DFT results

monoclinic CuPd$_{4}$Nb in C2/m by r²SCAN => elastic constant C$_{44}$ 98.8 GPa, elastic constant C$_{55}$ 57.7 GPa, elastic constant C$_{66}$ 101 GPa, elastic constant C$_{15}$ -4.5 GPa, elastic constant C$_{25}$ 9.8 GPa, elastic constant C$_{35}$ -15.3 GPa
trigonal MoNbSe$_{4}$ in P$\bar{3}$m1 by AM05 => density of states N(E) averaged over approximately E$_{F}$ ± 0.4 eV 0.400 states/eV per atom
orthorhombic Al$_{2}$Pd$_{8}$Zr in Immm by r²SCAN => magnitude of the Al quadrupole coupling constant 3.85 MHz, highest Al NQR frequency 1.07 MHz
orthorhombic SnCo$_{2}$Y$_{2}$ in Cmmm by r²SCAN => G 41.5 GPa, Young's modulus (Y) 106 GPa, Poisson's ratio 0.28, ρ 6.58 g/cm³, bulk modulus (K) 81.1 GPa, universal anisotropic index 0.37
orthorhombic B$_{2}$AsP in Pmn2$_{1}$ by r²SCAN => E$_{form}$ -0.28 eV per atom
trigonal AlYTeO$_{6}$ in P$\bar{3}$1c, Cr atom occupying a Te lattice site by r2SCAN with HSE06 band edges (remark: further charges may be stable) => spectral width of the emission at T = 300 K (h⁺ capture, initial q = -2) 0.65 eV
orthorhombic Al$_{8}$Ir$_{2}$Rh in Immm by r²SCAN => EFG tensor eigenvalue V$_{zz}$ for Rh -3.17 ×10²¹ V/m²
monoclinic MnCd$_{2}$PbO$_{6}$ in P2$_{1}$/c by r2SCAN+U => computed E$_{g}$ 1.28 eV
4H-SiC in P6$_{3}$mc, S atom occupying a C lattice site neighboring a C interstitial by HSE06 (remark: S_C–C_i(0) has rearranged away from the named sites; S_C–C_i(-1) has rearranged away from the named sites) => (0/-) level relative to the valence band maximum 3.03 eV, (0/-) level's depth below the conduction band minimum 0.11 eV
monoclinic UMnPb$_{2}$O$_{6}$ in C2/m by HSE06 => computed E$_{g}$ 2.17 eV
CO2 in Pa-3 by r2SCAN+rVV10 => computed minimum direct band gap 7.51 eV
trigonal CrYTeO$_{6}$ in P$\bar{3}$1c by GW (G0W0@r2SCAN) => computed E$_{g}$ 4.20 eV
monoclinic PaRbTe$_{2}$Cl in P2$_{1}$/m by r2SCAN+rVV10 => magnitude of the Pa spin magnetic moment with spin-orbit coupling 0.88 Bohr magnetons
rhombohedral In$_{3}$As$_{4}$F$_{9}$ in R$\bar{3}$m by r2SCAN+rVV10 => net spin moment 0.00 μB per atom
orthorhombic CdGdCsSe$_{3}$ in Cmcm by HSE06 => computed minimum direct band gap 3.11 eV [measured: band gap 2.54 eV (single crystal, (001) face)]
wurtzite-derived Mg$_{2}$SbN$_{3}$, ε_[001] = -2.4%, uniaxial by r²SCAN (remark: without LO-TO splitting) => ω$_{max}$(Γ) 755 cm⁻¹